Computed values

Calculations on a He interstitial defect in C3 Ca4 N2 Ni3 (#12) with DFT-r2SCAN yield a binding energy of a single interstitial He atom of -1.16 eV, a relaxation volume of one He interstitial of 3.2 Å³ and a change in total magnetic moment of the cell on adding one He atom of 0.00 μB.